Calculated properties

orthorhombic Ni5AlSeS in Cmcm was studied in mBEEF (remark: doubtful: it includes the strain energy of another functional's geometry), where its excess enthalpy over a mechanical mixture of I4/mmm Ni5AlSe2 and I4/mmm Ni5AlS2 equals -2.310 meV/atom.